Calculated properties

* KGdW2O8 in C2/c, (110) surface, ending in 3 O over W2O2: r2SCAN m_loc of the uppermost Gd sites 6.88 μ_B
* Zn₄OS₃ in P-43m: r2SCAN largest thickness-shear coupling k² 1.7 %, maximum e31,f of a clamped film 0.27 C/m², largest energy harvesting figure of merit e31,f²/ε 0.87 GPa
* Sr₂HfAlO₆ in Fm-3m, neutral v_Al defect, 40-atom cell, from the pure elements: r²SCAN-L (remark: doubtful: it includes the strain energy of another functional's geometry) formation energy E_f 13.73 eV
* BaMg2InSi in I4mm: r2SCAN R(450 nm) 47 %, R(550 nm) 48 %, R(633 nm) 52 %, R(650 nm) 52 %
* Pt₇Ag₅ in P2/m, neutral Ag_Pt defect (next to 5 Ag and 7 Pt), 24-atom cell: r2SCAN average nearest-neighbor outward relaxation at the defect site 0.009 Å, largest displacement of a host atom 0.059 Å
* a-Si₁₁Te₅₇S₃₂: r²SCAN+rVV10 (remark: a learned potential made the glass; the alloy has partly unmixed; this method failed its lab check; its conductivities tend to be low) thermal conductivity (Allen-Feldman, 100 K) 0.130 W m-1 K-1, thermal conductivity (Allen-Feldman, 150 K) 0.137 W m-1 K-1, thermal conductivity (Allen-Feldman, 200 K) 0.141 W m-1 K-1, thermal conductivity (Allen-Feldman, 250 K) 0.142 W m-1 K-1, thermal conductivity (Allen-Feldman, 400 K) 0.145 W m-1 K-1, thermal conductivity (Allen-Feldman, 500 K) 0.145 W m-1 K-1
* BaMoS₃ in P321: r2SCAN magnetic moment per atom 0.00 Bohr magnetons per atom
* LaScS₃ in Pnma: r2SCAN effective electron mass in the b direction 0.44 m_e, effective mass of electrons along the crystallographic a axis 0.54 m_e, effective electron mass in the c direction 0.71 m_e
* HfNbNiSi2 in C2/m: r2SCAN stiffness matrix element C46 14.7 GPa
* C₆H₁₄MgN₈O₁₄ in P-1: r²SCAN+rVV10 hydrogen 1s occupation number per atom 0.4, occupied H 1s band center relative to the valence band maximum -6.25 eV
* Sc₂GeTe₄ in C2/m: r²SCANh calculated minimum vertical gap between the valence and conduction bands 1.35 eV, theoretical density 5.33 g/cm³, E_hull (compound itself excluded from the hull) 56 meV per atom
* Ta10Ga6C in P-31m: r2SCAN G 116 GPa, tensile modulus 293 GPa, Poisson's ratio 0.26, theoretical density 13.8 g/cm³, B 206 GPa, universal anisotropic index 0.21
* C₅H₉NSe₃S in P1: r²SCAN+D3(BJ) average electron effective mass 1.61 m_e
* LaNiP in I4₁md: r2SCAN incompressibility 112 GPa
* Fd-3m Ge (100) covered by F-43m AlP (110), coincidence cell 4: r²SCAN+rVV10 shortest distance across the interface 2.32 Å, interfacial dipole shift -0.0195 eV
* Fd-3m ZrMo2(110) on R-3c LaAlO3(10-14): r²SCAN+rVV10 with HSE06 band edges (remark: this method failed a lab check: a barrier's change between two metals on one substrate) electron barrier height 1.13 eV, hole barrier height 4.11 eV
* V₃W₃Cr₂ in Immm, (010) surface, 6.4 Å film: HSE06 workfunction 4.92 eV
* BaMg6Sn6 in Immm: r2SCAN barium 5p occupation number per atom 6.0, Ba 5p-band center vs. EF (occupied states) -13.85 eV, tin 5s occupation number per atom 1.8, Sn 5s-band center vs. EF (occupied states) -7.29 eV, tin 5p occupation number per atom 3.5, Sn 5p-band center vs. EF (occupied states) -2.46 eV
* YTa2O5N in Pc, (100) surface: r2SCAN (remark: may be polar) surface energy per unit area 1.58 J m⁻²
* SrIn2UBr8 in P-1: r²SCAN+U effective hole mass in the layer plane 4.2 m_e, hole DOS mass mdh 4.7 m_e, NV (300 K) 2.6e+20 per cm³, energy separation to the next valence band of the same spin 0.25 eV, E_VBM − E_VBM(opposite spin) 0.01 eV
* Ta₇Ir₆ in R-3m: r2SCAN DOS at the Fermi level (SOC included) 0.66 per eV per atom, cohesive energy Ec including the spin-orbit interaction 7.59 eV/atom
* Ta₂NiAl₃ in P6₃/mmc: PBEsol frequency of the lowest Γ-point optical mode (negative values denote imaginary frequencies) 113.0 1/cm, phonon resistivity ρph perpendicular to c at T = 300 K 31.94 μΩ cm, c-axis electron-phonon resistivity at 300 K 8.736 μΩ cm, electron-phonon coupling parameter 0.130, electron MFP at 300 K 14.83 nm
* BiScWO₆ in P-31c: r²SCAN shifted to the HSE06 gap n(0) 2.36, ε∞ 5.55, index of refraction at 589 nm 2.48, birefringence Δn at long wavelengths 0.026, birefringence Δn at 589 nm 0.014, photon energy at which the direct absorption coefficient reaches 1 μm⁻¹ 3.20 eV
* Cs₂MnF₅ in P4/mmm, at 300 K: r²SCAN+U phononic part of the thermal conductivity 1.1 W m-1 K-1, κL (isotopically pure) 1.1 W m-1 K-1, phonon thermal conductivity for a grain size of 100 nm 0.91 W m-1 K-1, phononic thermal diffusivity 0.63 mm²/s, volumetric heat capacity at constant volume 1.69 MJ/(m³ K), anharmonic linewidth/frequency (heat-capacity-weighted, %) 7.1